Computed values

CsRbAu2I6 (space group I-4m2) (element: Rb) was studied in PBEsol, harmonic, where its top-to-bottom frequency ratio of the lowest-lying gap in the PBEsol phonon spectrum (1 when there is no gap) equals 1.09, its zero-point vibrational energy calculated with PBEsol equals 11.6 meV per atom, its phonon entropy at 298 K calculated with the PBEsol functional equals 618 J/(mol K), its mean vibration frequency ⟨ω⟩ of rubidium atoms with the PBEsol functional equals 25 1/cm, its mean force constant of Rb (PBEsol) equals 3 N/m and its PBEsol rms displacement of Rb along one axis at 0 K equals 0.0908 angstrom.
Within PBEsol, harmonic, rutile GeO2 (space group P4_2/mnm) is found to have a top-to-bottom frequency ratio of the lowest-lying gap in the PBEsol phonon spectrum (1 when there is no gap) of 1.1, a zero-point vibrational energy calculated with PBEsol of 80.8 meV per atom, a phonon entropy at 298 K calculated with the PBEsol functional of 42.9 J/(mol K) and a harmonic lattice specific heat at 298 K computed with the PBEsol functional of 51.9 J/(mol K). When it is measured, the standard entropy is 39.71 J/(mol K) (tetragonal, 298 K) and the heat capacity is 50.166 J/(mol K) (tetragonal, 298 K).
Within a learned potential, harmonic, at constant volume, on a structure that the potential relaxed and DFT didn't, BaReO3Cl3 (space group Pmn2_1) is found to have a constant-volume heat capacity CV at 298 K (MLIP, harmonic approximation) of 166.4 J/(mol K).
Within PET-OMAD-S (machine-learned potential), K4ZnAsP (space group R3m) is found to have a mean linear expansion coefficient α at 300 K of 30.07 10⁻⁶/K, a basal-plane linear expansion coefficient α⊥ at 300 K of 40.96 10⁻⁶/K, a linear thermal expansivity along c at 300 K of 8.278 10⁻⁶/K, a Grüneisen coefficient at a temperature of 300 K of 1.288, a Cp at 300 K of 174.37 J/(mol K) and an entropy at 298.15 K of 307.02 J/(mol K).
Ga4SbN3 (space group P-43m) was studied in PET-OMAD-S (machine-learned potential), where its mean linear expansion coefficient α at 300 K equals 7.042 10⁻⁶/K, its Grüneisen coefficient at a temperature of 300 K equals 1.062, its Cp at 300 K equals 169.04 J/(mol K) and its entropy at 298.15 K equals 197.52 J/(mol K).
Within r2SCAN, harmonic, BiPaO4 (space group P4/mmm) is found to have an upper-to-lower edge frequency ratio of the lowest phonon band gap (r2SCAN, 1 if no gap) of 1.02, a zero-point energy (r2SCAN) of 51.7 meV per atom and a S_vib(298 K, r2SCAN) of 153.0 J/(mol K).
Within r2SCAN+rVV10, quasi-harmonic to first order, at constant pressure, Cs2ZnPdF6 (space group Fm-3m) is found to have a CP (r²SCAN, T = 300 K) of 234 J/(mol K).
Within PBEsol, harmonic, SrOsSi (space group P4/nmm) is found to have a top-to-bottom frequency ratio of the lowest-lying gap in the PBEsol phonon spectrum (1 when there is no gap) of 1.88, a zero-point vibrational energy calculated with PBEsol of 35.5 meV per atom, a phonon entropy at 298 K calculated with the PBEsol functional of 99.3 J/(mol K) and a harmonic lattice specific heat at 298 K computed with the PBEsol functional of 68.4 J/(mol K).